DFT results

compound  case  functional  result
chalcopyrite Ga2AsP  Mg-on-Ga substitution  r2SCAN with HSE06 band edges  (0/1-) acceptor level above the valence band 0.04 eV; (0/1-) acceptor level below the conduction band 2.02 eV
2H-AlN  Be-on-Al substitution paired with a S-on-N substitution  DFT (r2SCAN)  (1+/0) donor level above the valence band -0.17 eV